First-principles data

Q: What does r2SCAN meta-GGA give for Na3Sb3O6(AsO4)2 (P21/c)?
A: The cell volume V (Z = 2) is 563.6 Å³.

Q: What does r2SCAN+U give for PbMnF<sub>6</sub> (R-3m, No. 166)?
A: The cell volume (hexagonal axes) is 305.0 Å³ and the number of formula units Z is 3.

Q: What does r2SCAN+U+rVV10 give for RbNaCoBr<sub>4</sub> (P2<sub>1</sub>/m, No. 11)?
A: The volume of the unit cell is 435.3 Å³ and the number of formula units Z is 2.

Q: What does DFT (PBE) give for PrB<sub>6</sub> (Pm-3m, No. 221)?
A: The unit cell volume is 71.26 Å³, the number of atoms in the cell is 7 and the volume per atom is 10.18 Å³.

Q: What does r2SCAN meta-GGA give for Mg5CdTe2O12 (P31)?
A: The conventional cell volume is 687.6 Å³ and the number of formula units Z is 3.

Task: estimate the r2SCAN meta-GGA result for Sc2TiAl (P3m1).
Answer: unit cell volume 1459 Å³, number of atoms in the cell 72 and volume per atom 20.26 Å³

Q: What does PET-MAD-S 1.6 (machine-learned potential) give for GaNbO<sub>4</sub> (C2/m, No. 12)?
A: The cell volume is 299.1 Å³ and the number of formula units Z is 4.

Task: estimate the r2SCAN meta-GGA result for In3ClF2 (P213).
Answer: unit cell volume 585.8 Å³ and number of atoms in the cell 24

Task: estimate the PET-OMat-S (machine-learned potential) result for Sb<sub>3</sub>O<sub>7</sub>F (Cmmm, No. 65).
Answer: unit cell volume (22 atoms) 273.6 Å³

Q: What does DFT (PBEsol) give for NbB2 (Cmmm)?
A: The cell volume is 54.44 Å³ and the number of formula units Z is 2.

Q: What does DFT (PBEsol) give for PbSi2N4 (P21/m)?
A: The conventional cell volume is 181.4 Å³ and the number of formula units Z is 2.

Q: What does r2SCAN meta-GGA give for Ba<sub>2</sub>Mn<sub>2</sub>SnSb<sub>3</sub> (Immm, No. 71)?
A: The unit-cell volume (16 atoms) is 499.0 Å³.